DFT results

Task: estimate the r2SCAN result for BaPt3Sb2 (space group #164).
Answer: magnetic moment per atom 0.00 μB per atom

Q: What does r2SCAN give for WCr8 (space group #139)?
A: The magnetic moment per atom is 0.00 μB per atom.